ZrPtAuZn (space group F-43m); r2SCAN; energy above the ground-state hull: 81 meV per atom; atomization energy per atom: 4.75 eV atom⁻¹; total density of states (TDOS) at E<sub>F</sub>: 0.50 per eV per atom; unenhanced Sommerfeld coefficient γ: 4.72 mJ/(mol K²); mass density: 13.26 g/cm^3; heat of formation with spin-orbit effects included: -0.684 eV atom⁻¹
AlCo<sub>4</sub>B (space group I422); PBEsol+DMFT; γ: 78.30 mJ/(mol K²)
SrPd2Zn3 (space group P6/mmm); r²SCAN+rVV10, harmonic, at constant volume; harmonic vibrational heat capacity at 298 K calculated with r2SCAN: 144.6 J/(mol K)
Nd₃RuO₇ (space group Amm2, No. 38); r2SCAN; heat capacity at constant volume (50 K): 43 J/(mol K); heat capacity at constant volume (100 K): 98 J/(mol K); heat capacity at constant volume (200 K): 180 J/(mol K); heat capacity at constant volume (298 K): 220 J/(mol K); heat capacity at constant volume (600 K): 258 J/(mol K); heat capacity at constant volume (1000 K): 268 J/(mol K)
PtAg<sub>2</sub>NaBr<sub>8</sub> (space group P2/m); r²SCAN+rVV10; energy above the ground-state hull: 21 meV per atom; atomization energy per atom: 2.71 eV atom⁻¹; total density of states (TDOS) at E<sub>F</sub>: 0.37 per eV per atom; unenhanced Sommerfeld coefficient γ: 10.4 mJ/(mol K²); mass density: 5.53 g/cm^3; heat of formation with spin-orbit effects included: -0.586 eV atom⁻¹
ordered Ta<sub>0.5</sub>Nb<sub>0.5</sub>Pd (space group Pmmm); r2SCAN; energy above the ground-state hull: 65 meV per atom; atomization energy per atom: 5.94 eV atom⁻¹; total density of states (TDOS) at E<sub>F</sub>: 0.77 per eV per atom; unenhanced Sommerfeld coefficient γ: 3.62 mJ/(mol K²); mass density: 12.57 g/cm^3; heat of formation with spin-orbit effects included: -0.290 eV atom⁻¹
RhTl<sub>2</sub>NaF<sub>6</sub> (space group Fm-3m); r2SCAN; vibrational entropy at 50 K: 62 J/(mol K); vibrational entropy at 100 K: 139 J/(mol K); vibrational entropy at 200 K: 257 J/(mol K); vibrational entropy at 298 K: 341 J/(mol K); vibrational entropy at 600 K: 504 J/(mol K); vibrational entropy at 1000 K: 628 J/(mol K)
CoIr4Fe3 (space group I4/mmm); PBEsol+DMFT; γ: 48.528 mJ/(mol K²)